Simulation summary

When orthorhombic CHfN<sub>2</sub>Nb<sub>2</sub> in Immm is calculated with DFT-PBEsol, the cell volume is 132.0 Å³, the number of formula units Z is 2 and the volume per atom is 11.00 Å³. We ran MACE-MPA-0 (machine-learned potential) on rhombohedral Pb<sub>5</sub>S<sub>2</sub>Se<sub>2</sub>Te in R-3m and found that its cell volume V (hexagonal axes, 30 atoms) is 899.7 Å³. We ran r2SCAN+D3(BJ) on Hf2SnSe5Te in Cm and found that its cell volume V (18 atoms) is 487.6 Å³ and its volume per atom is 27.09 Å³. We ran AM05 on wurtzite indium monoantimonide and found that its volume of the unit cell is 141.6 Å³ and its number of atoms in the cell is 4. When NiBaO2 in Cmcm is calculated with DFT-PBEsol, the volume of the unit cell is 244.2 Å³ and the number of atoms in the cell is 16. When monoclinic GeO<sub>7</sub>Sc<sub>2</sub>Si in Cm is calculated with MACE-MPA-0+D3(BJ) (machine-learned potential), the unit cell volume (22 atoms) is 266.8 Å³. We ran r2SCAN+rVV10 on tetragonal Ag<sub>2</sub>Cl<sub>4</sub>Sn in I4/mmm and found that its unit cell volume (14 atoms) is 341.7 Å³. We ran PET-MAD-S 1.6 (machine-learned potential) on PbCd4S3Se2 in Imm2 and found that its conventional cell volume is 570.6 Å³ and its number of formula units Z is 2. When tetragonal CeGeO<sub>8</sub>Zr<sub>2</sub> in I-42m is calculated with r2SCAN+rVV10, the conventional cell volume (24 atoms) is 280.3 Å³ and the volume per atom is 11.68 Å³. When hexagonal CoSiTi in P6<sub>3</sub>mc is calculated with AM05, the cell volume (6 atoms) is 76.67 Å³ and the volume per atom is 12.78 Å³. We ran DFT-PBEsol on hexagonal FeMnP in P-62m and found that its conventional cell volume (9 atoms) is 99.92 Å³ and its volume per atom is 11.10 Å³. When cubic Ag<sub>3</sub>KSe<sub>4</sub>Zr in P-43m is calculated with DFT (LDA), the unit-cell volume is 248.4 Å³ and the number of formula units Z is 1. We ran r2SCAN+D4 on triclinic AsF<sub>2</sub>O<sub>2</sub>Sb in P-1 and found that its unit cell volume is 186.2 Å³ and its number of formula units Z is 2. We ran DFT-PBEsol on hexagonal CdLaMg<sub>2</sub>P<sub>3</sub> in P6<sub>3</sub>/mmc and found that its unit cell volume (14 atoms) is 327.6 Å³ and its volume per atom is 23.40 Å³. When hexagonal PdSc<sub>2</sub>Si<sub>3</sub> in P6/mmm is calculated with DFT-r2SCAN, the unit-cell volume (12 atoms) is 206.3 Å³ and the volume per atom is 17.19 Å³. When tetragonal Al<sub>5</sub>Rh<sub>4</sub>Ta in P4/mmm is calculated with DFT-r2SCAN, the unit cell volume is 138.6 Å³ and the number of atoms in the cell is 10.